Computed values

We ran DFT-r2SCAN on HoNiSb [F-43m] (remark: signs depend on the cell's orientation) and found that its ionic contribution to the electro-optic coefficient r$_{41}$ is -0.72 pm/V.

We ran r2SCAN and r2SCAN+rVV10 on AgBi$_2$S$_6$Sb [R3] (remark: signs depend on the cell's orientation) and found that its ionic contribution to the electro-optic coefficient r$_{33}$ is 3.85 pm/V, its ionic contribution to the electro-optic coefficient r$_{22}$ is 4.31 pm/V, its ionic contribution to the electro-optic coefficient r$_{13}$ is 5.33 pm/V, its ionic contribution to the electro-optic coefficient r$_{11}$ is -2.11 pm/V, its ionic contribution to the electro-optic coefficient r$_{51}$ is 3.83 pm/V and its ionic contribution to the electro-optic coefficient r$_{41}$ is -1.37 pm/V.

We ran r2SCAN and r2SCAN+rVV10 on In2S3 [I41md] (remark: signs depend on the cell's orientation) and found that its ionic contribution to the electro-optic coefficient r$_{33}$ is -0.70 pm/V, its ionic contribution to the electro-optic coefficient r$_{51}$ is -1.15 pm/V and its ionic contribution to the electro-optic coefficient r$_{13}$ is -0.09 pm/V.

When OZn [R3m] is calculated with DFT-r2SCAN (remark: signs depend on the cell's orientation), the ionic contribution to the electro-optic coefficient r$_{33}$ is -0.63 pm/V, the ionic contribution to the electro-optic coefficient r$_{13}$ is -0.07 pm/V, the ionic contribution to the electro-optic coefficient r$_{51}$ is 0.16 pm/V and the ionic contribution to the electro-optic coefficient r$_{22}$ is -0.04 pm/V.